Computed values

With r2SCAN+rVV10, we obtain for wolframite nickel tungstate a volume of the conventional unit cell (12 atoms) of 125.9 Å³ and a volume per atom of 10.49 Å³.
With rSCAN, we obtain for zinc-blende cadmium telluride a volume of the conventional unit cell of 283.0 Å³ and a number of formula units Z of 4.
Calculations on LaAg2Al3 (P6/mmm, no. 191) with PET-OMAD-S (machine-learned potential) yield a volume of the conventional unit cell (6 atoms) of 116.2 Å³.
With r2SCAN+U, we obtain for ZnZrGeO5 (Pbam, no. 55) a volume of the conventional unit cell (32 atoms) of 332.8 Å³.
Calculations on V5Mn4Os (P4/mmm, no. 123) with r²SCAN yield a volume of the conventional unit cell (10 atoms) of 133.2 Å³ and a volume per atom of 13.32 Å³.
Calculations on LiNO2 (Imm2, no. 44) with PBE+D3(BJ) yield a volume of the conventional unit cell (Z = 2) of 82.35 Å³.
With r²SCAN, we obtain for half-Heusler yttrium platinum antimonide a volume of the conventional unit cell (Z = 4) of 285.5 Å³.
Calculations on CoCu15 (P-6m2, no. 187) with HSE12s yield a volume of the conventional unit cell of 196.3 Å³ and a number of atoms in the cell of 16.